Calculated properties

Ti$_{2}$HfN$_{3}$ (I4/mmm); DFT-PBE; conventional cell volume (12 atoms): 125.9 Å³